First-principles data

amorphous Si65N35 at 2.270 g/cm³; r²SCAN (remark: a learned potential made the glass); ε(0): 11.725
rhombohedral SnCd3SSe3 (R3m, No. 160), at 1 GPa; rMGGAC (remark: doubtful: so small a gap may close between the k-points); theoretical bandgap: 0.08 eV